Pb5Ga6O14 (space group Cmc21) by r2SCAN meta-GGA => magnetic moment 0.00 μB per formula unit
Li₂PbSiO₄ (space group I4̄2m, No. 121) by r2SCAN meta-GGA => magnetic moment 0.00 μB/formula unit
Sr5Cu12HgSi6Se24 (space group C2) by r2SCANh => total spin moment 0.00 μB per formula unit
Sm₂O₂Te (space group I4/mmm, No. 139) by r2SCAN meta-GGA (remark: 4f moments left out) => total spin moment 0.00 μB per formula unit
CrBr2 (space group P21/c) by r2SCAN+rVV10 => total spin moment 0.00 μB/formula unit
VFe₆Al₅ (space group C2/m, No. 12) by r2SCAN meta-GGA => magnetic moment 0.00 μB per formula unit
LaLu₅Os₂Rh₂ (space group P4/mmm, No. 123) by r2SCAN meta-GGA => magnetic moment per formula unit 0.00 μB
Ni₄InSb (space group P6̄m2, No. 187) by r2SCAN meta-GGA => total spin moment per formula unit 0.00 μB
La₁₇GdO₂₄ICl₅ (space group P1, No. 1) by r2SCAN meta-GGA (remark: the magnetic order is undecided) => magnetic moment per formula unit 7.00 μB
InAsSe (space group P2₁/m, No. 11) by r2SCAN+rVV10 => magnetic moment 0.00 μB per formula unit
TiNbPt₈ (space group P3̄m1, No. 164) by r2SCAN meta-GGA => magnetic moment per formula unit 0.00 μB
Os₂FeSn (space group Fm3̄m, No. 225) by r2SCAN meta-GGA => total magnetic moment per formula unit 4.3 μB
Ca₂FeCuO₄ (space group Cmmm, No. 65) by DFT (PBEsol) (remark: another spin order may be lower) => net magnetic moment 3.09 μB/formula unit
Tl₂CdSnS₄ (space group I4̄2m, No. 121) by r2SCAN+rVV10 => total magnetic moment 0.00 μB/formula unit
KTlSO4 (space group Pnma) by DFT (PBEsol) => total magnetic moment 0.00 μB/formula unit
SnNb₆O₁₆ (space group C2/c, No. 15) by r2SCAN meta-GGA => net moment per formula unit 0.00 μB